Computed values

Compound & Symmetry & Theory & Shortest W–neighbor distance in the first coordination shell [Å] & d$_{max}$ from W to its first coordination shell [Å] \\
\hline
TiWNi2Si2 & P21/m & DFT-r2SCAN & 2.557 & 3.233 \\